First-principles data

[HSE06] NaH2F3 (space group P-1, no. 2): computed band gap Eg = 9.59 eV